Calculations on TiSe2 [P4_2/mnm, #136] with HISS yield a conventional cell volume of 134.2 Å³ and a number of atoms in the cell of 6.

With DFT-r2SCAN, we obtain for CdCo2Lu3 [P4/mmm, #123] a conventional cell volume of 119.2 Å³ and a number of atoms in the cell of 6.